## Al1 In3 Sb4 (110) [#215], outermost layer In2Sb2, subsurface InAlSb2, from the bulk band edges
r2SCAN+rVV10 results
surface ionization energy: 4.80 eV

## Bi3FeO6 [Cmc21], (110) surface, ending in O over Bi, O and Fe, from the bulk band edges
HSE06 results
surface ionization energy: 5.94 eV

## Cs2 F6 Ru1 Tl1 (110) [#225], slab thickness = 13.0 Å
r2SCAN+D3(BJ)-ATM results
surface ionization energy: 3.94 eV

## Pt2 Sc1 Sn2 V1 (010) [#31], outermost layer ScSn, subsurface Pt, from the bulk band edges
r2SCAN results
surface ionization energy: 4.23 eV

## Ge2 Na2 O7 Zr1 (1-10) [#2]
r2SCAN+rVV10 results
surface ionization energy: 6.19 eV

## Be1 Se1 (100) [#136], outermost layer Be, subsurface Se, from the bulk band edges
HSE06 results
surface ionization energy: 6.52 eV

## pyrochlore Bi2Pt2O7 (110)
r2SCAN results
surface ionization energy: 5.04 eV

## MnCr2Se4 [C2/m], (20-1) surface, ending in Se over Cr, Se and Mn, from the bulk band edges
r2SCAN results
surface ionization energy: 5.47 eV